Computed values

Within r²SCAN+rVV10, ClO2SbZn (space group P21/m) is found to have a unit cell volume (10 atoms) of 161.3 Å³.

HfO6PbSrTi (space group Pmmm) was studied in DFT-PBEsol, where its volume of the conventional unit cell equals 129.7 Å³, its number of formula units Z equals 1 and its volume per atom equals 12.97 Å³.

Within DFT-PBEsol, hcp Ni (space group P63/mmc) is found to have a volume of the conventional unit cell of 20.80 Å³ and a number of atoms in the cell of 2.

Within DFT (r2SCAN), Hg3Tm (space group P63/mmc) is found to have a unit cell volume (8 atoms) of 181.4 Å³.

Within SevenNet-l3i5 (machine-learned potential), LuLaC2 (space group R-3m) is found to have a volume of the conventional unit cell (hexagonal axes, 12 atoms) of 209.6 Å³ and a volume per atom of 17.47 Å³.

Within DFT-PBEsol, Ta2BC (space group Cmcm) is found to have a conventional cell volume of 178.7 Å³, a number of atoms in the cell of 16 and a volume per atom of 11.17 Å³.

O3SnW (space group P-1) was studied in r²SCAN+rVV10, where its unit cell volume (10 atoms) equals 151.2 Å³.

ordered W0.5Mo0.5S3 (space group Amm2) was studied in rVV10, where its cell volume V (16 atoms) equals 367.0 Å³ and its volume per atom equals 22.94 Å³.

Within SevenNet-l3i5 (machine-learned potential), CdNi2Ru (space group Fm-3m) is found to have a cell volume V (16 atoms) of 221.0 Å³.

Within DFT-PBE, Ga2La (space group P4/nmm) is found to have a conventional cell volume (Z = 2) of 145.6 Å³.

C14H4Te12 (space group P-1) was studied in rVV10, where its volume of the unit cell (30 atoms) equals 627.9 Å³.

B2BeW (space group Cmcm) was studied in DFT (r2SCAN), where its cell volume V equals 135.5 Å³ and its number of formula units Z equals 4.

SSe4TeW3 (space group Cm) was studied in PET-MAD-S 1.6+D3(BJ) (machine-learned potential), where its cell volume V equals 377.3 Å³, its number of atoms in the cell equals 18 and its volume per atom equals 20.96 Å³.

Within DFT (LDA), AlBGa2N4 (space group R3m) is found to have a unit cell volume (hexagonal axes) of 230.4 Å³ and a number of formula units Z of 3.

Within DFT (r2SCAN), GeHfTe (space group P4/nmm) is found to have a unit cell volume of 142.5 Å³, a number of formula units Z of 2 and a volume per atom of 23.75 Å³.

Within PET-OMAD-S (machine-learned potential), GeO12Si3Zn4 (space group P-1) is found to have a conventional cell volume of 171.3 Å³, a number of formula units Z of 1 and a volume per atom of 8.565 Å³.

Mo6W (space group Fmmm) was studied in PET-MAD-S 1.6 (machine-learned potential), where its volume of the conventional unit cell (Z = 4) equals 443.6 Å³.

In2Ga2SSe3 (space group Pm) was studied in HSE06+D3, where its unit cell volume equals 215.0 Å³ and its number of formula units Z equals 1.

Within r²SCAN+U, F7HfMnRb (space group Cm) is found to have a cell volume (40 atoms) of 595.2 Å³.

Within DFT (r2SCAN), Be3O4Zn (space group I-42m) is found to have a unit cell volume (16 atoms) of 126.7 Å³.

Within PET-MAD-S 1.6 (machine-learned potential), Ge2MoSb2Zr (space group P4mm) is found to have a cell volume of 117.3 Å³ and a number of formula units Z of 1.

Within DFT (r2SCAN), Ga2GeMgN4 (space group Amm2) is found to have a conventional cell volume of 186.8 Å³ and a number of formula units Z of 2.

Na2Ni3Ge5 (space group Ibam) was studied in r²SCAN+rVV10, where its cell volume (40 atoms) equals 634.4 Å³.

GeSi6Sn (space group P-42m) was studied in DFT-PBEsol, where its unit cell volume equals 175.3 Å³ and its number of formula units Z equals 1.